At the r²SCAN level, ZnIr₂ in Cm, monoclinic shows a states at Fermi level with spin-orbit coupling of 0.66 per eV per atom and a cohesive energy with spin-orbit coupling of 4.88 eV/atom. At the r2SCAN+rVV10 level, AgYbSe₂ in P2₁2₁2₁, orthorhombic shows a states at Fermi level with spin-orbit coupling of 0.75 per eV per atom. According to r²SCAN, Hf₄O in R3̄, rhombohedral has a states at Fermi level with spin-orbit coupling of 0.25 per eV per atom and a cohesive energy with spin-orbit coupling of 6.57 eV/atom. According to r2SCAN+rVV10, SbP₂ in C2/m, monoclinic has a states at Fermi level with spin-orbit coupling of 0.09 per eV per atom.